First-principles data

According to DFT (r2SCAN), Ca₄InGeN₂ (Amm2, No. 38) has an elastic constant (C11) of 128 GPa, an elastic constant (C12) of 27.4 GPa, an elastic constant (C13) of 36.3 GPa, an elastic constant (C22) of 115 GPa, an elastic constant (C23) of 24.8 GPa and an elastic constant (C33) of 81.5 GPa.